PBEsol+DMFT run on Al3 Cu2 Ni2 (space group I4mm, No. 107) finished: electronic heat capacity coefficient γ = 5.537 mJ/(mol K²)
PBEsol+DMFT run on Co6Sn5Al (space group Cmmm), on the lattice of Co6Ga5Al finished: electronic heat capacity coefficient γ = 31.54 mJ/(mol K²)
PBEsol+DMFT run on MnGa2Al6 (space group P-62m), P-62m order with 67% unlike pairs (remark: not the ground state) finished: electronic heat capacity coefficient γ = 9.603 mJ/(mol K²)
PBEsol+DMFT run on Hf2 Ni2 Pd2 Sb4 Ti1 (space group Pm, No. 6), at a pressure of 8 GPa finished: electronic heat capacity coefficient γ = 7.63 mJ/(mol K²)
PBEsol+DMFT run on vanadium ditelluride (VTe2) (space group P-3m1, No. 164), [1-100], [0001] shear strain component = +2.4% finished: electronic heat capacity coefficient γ = 21.252 mJ/(mol K²)
PBEsol+DMFT run on Cu1 O1 Pd1 Sb1 (space group P4/nmm, No. 129), fixed PdCuAsO cell finished: electronic heat capacity coefficient γ = 5.860 mJ/(mol K²)
PBEsol+DMFT run on Pt1 Rh1 V2 (space group P4/mmm, No. 123) finished: electronic heat capacity coefficient γ = 11.940 mJ/(mol K²)
PBEsol+DMFT run on Ga1 Rh1 Sr1 (space group P4/nmm, No. 129) finished: electronic heat capacity coefficient γ = 2.019 mJ/(mol K²)
PBEsol+DMFT run on Nb2 Si1 (space group I4/mcm, No. 140), fixed Mo2Si cell finished: electronic heat capacity coefficient γ = 4.905 mJ/(mol K²)
PBEsol+DMFT run on Ge2 La1 Ru1 (space group R-3m, No. 166), fixed LaNiGe2 cell finished: electronic heat capacity coefficient γ = 6.012 mJ/(mol K²)
PBEsol+DMFT run on L12 PtNi3 finished: electronic heat capacity coefficient γ = 41.40 mJ/(mol K²)
PBEsol+DMFT run on Ni6AgCu (space group P-1) finished: electronic heat capacity coefficient γ = 140.72 mJ/(mol K²)